## cubic DyPtBi [F-43m]
r2SCAN results
stiffness coefficient c11: 162 GPa
stiffness coefficient c12: 68.7 GPa
stiffness coefficient c44: 47.3 GPa

## monoclinic Sr₂GaGeN [P2₁/m], oxygen at the nitrogen position
HSE06 results
(0/+) charge transition level above the VBM: 0.47 eV
(0/+) charge transition level below the CBM: 0.02 eV

## rhombohedral SrZrN₂ [R-3m]
r2SCAN results
r2SCAN-BTE phonon thermal conductivity at 300 K, maximised over all directions: 4.86 W/(m K)

## tetragonal VPd₆Te [P4/mmm]
r2SCAN results
electric field gradient Vzz at V: -2.80 ×10²¹ V/m²
EFG asymmetry parameter η at the V site: 0.00
absolute value of eQV_zz/h at the vanadium nucleus: 3.52 MHz
maximum vanadium nuclear quadrupole resonance (NQR) frequency: 0.755 MHz
electric field gradient Vzz at Te: 7.84 ×10²¹ V/m²
EFG asymmetry parameter η at the Te site: 0.00

## orthorhombic BaInP [Pnma]
r²SCAN+rVV10 results
stiffness coefficient c11: 74.5 GPa
stiffness coefficient c12: 24.2 GPa
stiffness coefficient c13: 24.5 GPa
stiffness coefficient c22: 84.3 GPa
stiffness coefficient c23: 33.4 GPa
stiffness coefficient c33: 80.6 GPa

## BeInAlSe4 [I-4]
r²SCAN shifted to the HSE06 gap results
ordinary index no at 589 nm (E ⊥ c): 2.65
RI at 589 nm (along c): 2.59

## BiMg30MnO32 [P4/mmm]
r²SCAN+U results
electric field gradient Vzz at Bi: -164 ×10²¹ V/m²
EFG asymmetry parameter η at the Bi site: 0.00
absolute value of eQV_zz/h at the bismuth nucleus: 1673 MHz
maximum bismuth nuclear quadrupole resonance (NQR) frequency: 279 MHz
electric field gradient Vzz at Mn: 2.10 ×10²¹ V/m²
EFG asymmetry parameter η at the Mn site: 0.00

## orthorhombic BaTi₄O₆ [Pmm2]
r²SCAN+U results
mean Bader atomic volume of barium: 21.1 Å^3
mean Bader atomic volume of titanium: 9.9 Å^3
mean Bader atomic volume of oxygen: 12.3 Å^3

## Zn2GeF8 [C2/m], at 300 K
r2SCAN results
lattice heat conductivity: 3.2 W/(m K)
κL (isotopically pure): 3.2 W/(m K)
lattice thermal conductivity at a grain size of 100 nm: 2.6 W/(m K)
phononic thermal diffusivity: 1.1 mm²/s
CV/V: 3.00 MJ/(m³ K)
anharmonic linewidth/frequency (heat-capacity-weighted, %): 5.3

## monoclinic NiCu₂Au₂ [C2/m]
r2SCAN results
N(EF) including spin-orbit coupling: 0.45 per eV per atom

## Ti₃SnC₂ MAX phase
r2SCAN results
ΔEf: -0.89 eV per atom

## Cr5Se8 [P-3m1]
r2SCAN results
mean atomic volume: 20.3 A^3/atom